DFT results

According to rigid-ion Morse (force field), SnSiO$_{4}$ [P2] has a unit cell volume of 303.4 Å³ and a number of formula units Z of 3.
At the HSE06 level, RbCO$_{3}$ [R-3c] shows a unit cell volume (hexagonal axes, Z = 6) of 624.3 Å³.
At the PET-OMat-S (machine-learned potential) level, SnGe$_{2}$Si$_{3}$N$_{8}$ [C2/m] shows a unit cell volume of 276.0 Å³, a number of formula units Z of 2 and a volume per atom of 9.857 Å³.
According to r2SCAN, Ru$_{4}$NiCu$_{3}$Al$_{8}$ [Amm2] has a unit cell volume of 415.4 Å³ and a number of formula units Z of 2.
According to PBEsol, GeSi$_{2}$ [Pmna] has a unit cell volume (Z = 4) of 251.9 Å³.
According to r2SCAN, LiSc$_{3}$Al$_{3}$Si$_{2}$ [P-62m] has a unit cell volume (9 atoms) of 153.5 Å³.
According to PBE, Ir$_{2}$CdB$_{2}$ [Fddd] has a unit cell volume (40 atoms) of 566.4 Å³ and a volume per atom of 14.16 Å³.
According to HSE06, Mg$_{2}$Zn$_{5}$O$_{7}$ [P2$_{1}$] has a unit cell volume of 333.2 Å³ and a number of atoms in the cell of 28.
At the LDA level, copper chromium diselenide [R3m] shows a unit cell volume (hexagonal axes) of 216.0 Å³, a number of atoms in the cell of 12 and a volume per atom of 18.00 Å³.
According to r2SCAN, zirconium titanate [P2/c] has a unit cell volume (12 atoms) of 127.2 Å³ and a volume per atom of 10.60 Å³.
At the r2SCAN+rVV10 level, (CH3NH3)2AgInBr6 [P-3] shows a unit cell volume of 352.6 Å³, a number of atoms in the cell of 24 and a volume per atom of 14.69 Å³.
According to r2SCAN+rVV10, mullite-type Bi$_{2}$Fe$_{4}$O$_{9}$ has a unit cell volume (30 atoms) of 399.9 Å³.
According to HSE06+D3, chalcopyrite ZnGeP2 [I-42d] has a unit cell volume of 310.1 Å³, a number of atoms in the cell of 16 and a volume per atom of 19.38 Å³.
According to PBEsol, zinc orthostannate [I-42d] has a unit cell volume of 349.6 Å³ and a number of atoms in the cell of 28.
According to optB88-vdW, gray tin (tin) has a unit cell volume of 291.7 Å³ and a number of atoms in the cell of 8.
According to HSE06, BaPtGa3 [I4mm] has a unit cell volume (Z = 2) of 220.3 Å³.
At the r2SCAN level, Mg$_{3}$Hf$_{5}$B$_{8}$ [P-6m2] shows a unit cell volume of 207.7 Å³, a number of formula units Z of 1 and a volume per atom of 12.98 Å³.
At the r2SCAN level, cadmium pyroantimonate [Fd-3m] shows a unit cell volume (88 atoms) of 1092 Å³.
At the vdW-DF3-opt2 level, Zr$_{5}$Ni$_{3}$ [P4/mmm] shows a unit cell volume (Z = 1) of 141.6 Å³.
According to PBEsol, Zr2Zn3Al [R-3m] has a unit cell volume (hexagonal axes) of 294.3 Å³ and a number of atoms in the cell of 18.
According to PBE, MgNi2AgGe2 [Pmn21] has a unit cell volume of 184.1 Å³ and a number of formula units Z of 2.
According to PBEsol, LaZnHfAs3 [P21/m] has a unit cell volume (12 atoms) of 264.1 Å³ and a volume per atom of 22.01 Å³.
According to vdW-DF-C09, CaLaMg$_{4}$ [Immm] has a unit cell volume of 336.4 Å³ and a number of formula units Z of 2.
According to r2SCAN, TaNi6Cd [P4/mmm] has a unit cell volume of 98.20 Å³, a number of atoms in the cell of 8 and a volume per atom of 12.28 Å³.
According to LDA, monoclinic indium monoselenide [C2/m] has a unit cell volume of 195.9 Å³ and a number of formula units Z of 4.
According to r2SCAN, Ni8Cu [I4/mmm] has a unit cell volume (Z = 2) of 191.6 Å³.
At the r2SCAN+rVV10 level, CdZnSn$_{2}$Sb$_{4}$ [I-4] shows a unit cell volume of 523.0 Å³, a number of atoms in the cell of 16 and a volume per atom of 32.69 Å³.
According to r2SCAN+U, CoF3 [Pnma] has a unit cell volume (Z = 4) of 197.1 Å³ and a volume per atom of 12.32 Å³.
According to r2SCAN+rVV10, Ag$_{2}$SnAsTe$_{4}$ [P2/m] has a unit cell volume of 209.4 Å³, a number of atoms in the cell of 8 and a volume per atom of 26.18 Å³.
At the PBEsol level, Rh$_{3}$Cd$_{2}$Sb [P-3m1] shows a unit cell volume of 96.51 Å³ and a number of formula units Z of 1.
At the r2SCAN level, In$_{4}$NPAs$_{2}$ [P3m1] shows a unit cell volume (8 atoms) of 194.9 Å³.
According to PBE, AgIn$_{4}$AuSn$_{4}$ [C2] has a unit cell volume (20 atoms) of 522.6 Å³.